{"formula": "TiVSi4", "sg": "F222", "xc": "MACE-MPA-0 (machine-learned potential)", "unit cell volume [Å³]": 317.3, "number of atoms in the cell": 24, "volume per atom [Å³]": 13.22}
{"formula": "hafnium titanate", "sg": "I41md", "xc": "rev-vdW-DF2", "volume of the unit cell (24 atoms) [Å³]": 276.6}